DFT results

[r2SCAN] Au7Hg (R-3m): unit-cell volume (hexagonal axes, Z = 3) = 434.4 Å³, volume per atom = 18.10 Å³
[HSE06] As2In4NP (R3m): unit-cell volume (hexagonal axes, Z = 3) = 583.1 Å³, volume per atom = 24.30 Å³
[LDA] Hf3NZn (Pm-3m): unit-cell volume = 79.85 Å³, number of atoms in the cell = 5
[LDA] CsO6Rb3SeW (P3): unit-cell volume (12 atoms) = 264.4 Å³, volume per atom = 22.04 Å³